Simulation summary

Calculations on intermetallic Ba₃Pd₂Ga₉ (No. 71) with r²SCAN yield an imaginary part of the interband dielectric function at 0.5 eV of 53, an imaginary part of the interband dielectric function at 0.75 eV of 35, an imaginary part of the interband dielectric function at 1 eV of 31, an imaginary part of the interband dielectric function at 1.25 eV of 29, an imaginary part of the interband dielectric function at 1.5 eV of 26 and an imaginary part of the interband dielectric function at 2 eV of 23.